Formula  Symmetry  Theory  Remark  Result  experimental value
tetragonal AlCuNb  I4mm, No. 107  DFT-r2SCAN  -  formation energy per atom -0.3 eV/atom  -
simple cubic elemental phosphorus  -  rev-vdW-DF2  doubtful: the k-mesh, or the interpolation on it, may be too coarse  reflectivity at 589 nm 74.91 %; refractive index at 589 nm 1.857; imaginary refractive index (589 nm) 4.631; refractive index at 193 nm 1.955; imaginary refractive index (193 nm) 2.912  P (I-43m): refractive index 2.1442 (at 589 nm, isotropic form)